First-principles data

Hf3CN2 in No. 71 by r2SCAN -> V_zz(C) 0.36 ×10²¹ V/m², EFG asymmetry (C) 0.73, V_zz(N) -0.43 ×10²¹ V/m², EFG asymmetry (N) 0.39, N NQCC (absolute value) 0.212 MHz, highest NQR transition frequency for N 0.179 MHz